Simulation summary

Calculations on CaMg3Bi3 [R-3] with r2SCAN+rVV10 yield a λ at the reflectance dip of 740 nm and a dip reflectance of 18 %. Calculations on BaIn6Bi4 [P-6m2] with r2SCAN+rVV10 yield a λ at the reflectance dip of 740 nm and a dip reflectance of 60 %.